Q: What does PBEsol give for MgIn7Nb8F48 [R-3] (remark: the magnetic order is undecided)?
A: The total spin moment is 1.00 μB per formula unit.

Task: estimate the LDA result for tetragonal NaCoAs [P4/nmm].
Answer: total spin moment 0.00 μB per formula unit

Q: What does r2SCAN give for orthorhombic Bi₃InO₆ [Cmc2₁]?
A: The total spin moment is 0.00 μB per formula unit.

Task: estimate the HSE06+D3(BJ) result for trigonal V₂Sn₃Se₁₀ [P-3m1] (remark: another spin order may be lower).
Answer: total spin moment 2.00 μB per formula unit

Q: What does r2SCAN+rVV10 give for monoclinic Mg(BF₄)F [C2/c]?
A: The total spin moment is 0.00 μB per formula unit.

Task: estimate the r2SCAN+rVV10 result for ZnAl2Se4 [I-4].
Answer: total spin moment 0.00 μB per formula unit

Task: estimate the r2SCAN result for hexagonal Zr₂VRe₃ [P6₃/mmc].
Answer: total spin moment 0.00 μB per formula unit

Q: What does r2SCAN give for orthorhombic TmAu [Cmcm] (remark: 4f moments left out)?
A: The total spin moment is 0.00 μB per formula unit.

Task: estimate the PBEsol result for ZrTa2CrC4 [R3m] (remark: another spin order may be lower).
Answer: total spin moment 1.63 μB per formula unit

Q: What does r2SCAN give for cubic Ge(CO₃)₂ [Pa-3]?
A: The total spin moment is 0.00 μB per formula unit.

Q: What does rVV10 give for TaMnCu6 [P4/mmm] (remark: another spin order may be lower)?
A: The total spin moment is 3.78 μB per formula unit.

Task: estimate the r2SCAN result for orthorhombic YMo₂N₅ [Cmcm].
Answer: total spin moment 0.00 μB per formula unit

Task: estimate the r2SCAN result for MgSnP2 [I-42d].
Answer: total spin moment 0.00 μB per formula unit

Task: estimate the r2SCAN result for Sc4AlB6 [Cmmm].
Answer: total spin moment 0.00 μB per formula unit

Task: estimate the r2SCAN+U+rVV10 result for triclinic Mn(O₂)(SO₄)·7H₂O [P-1].
Answer: total spin moment 0.00 μB per formula unit

Task: estimate the r2SCAN result for tetragonal NH₄WO₃ [P-4m2].
Answer: total spin moment 0.00 μB per formula unit

Q: What does HSE06 give for wurtz-stannite Ag₂CdSiS₄?
A: The total spin moment is 0.00 μB per formula unit.

Task: estimate the RPBE result for orthorhombic Ni₂PtPd [Pmmm].
Answer: total spin moment 2.14 μB per formula unit

Task: estimate the r2SCAN result for tetragonal Ac₂AgO₄ [I4/mmm].
Answer: total spin moment 0.00 μB per formula unit

Task: estimate the PBE result for orthorhombic ScTi₂Co [Cmcm].
Answer: total spin moment 0.00 μB per formula unit

Q: What does r2SCANh give for rhombohedral KBa₁₄Bi₆In₆IO₄₂ [R-3]?
A: The total spin moment is 0.00 μB per formula unit.

Task: estimate the r2SCAN result for monoclinic YBi₇Au₈O₂₄ [Pm].
Answer: total spin moment 0.00 μB per formula unit

Q: What does r2SCAN give for cubic K₃TeF [Pm-3m]?
A: The total spin moment is 0.00 μB per formula unit.

Task: estimate the r2SCAN result for cubic Zr₃NbC₄ [Pm-3m].
Answer: total spin moment 0.00 μB per formula unit